Simulation summary

1. cubic Co1 Li1 Sn1 Ti1 in F-43m: r²SCAN shifted to the HSE06 gap α_dir(589 nm) 98 per μm, ideal solar cell efficiency for a 0.5 μm thick absorber with direct absorption only 16.1 %